tetragonal CoNdSb2(100) in P4/nmm, no. 129, d_slab = 4.3 Å by PBEsol+DMFT -> linear specific heat coefficient γ 4.812 mJ/(mol K²)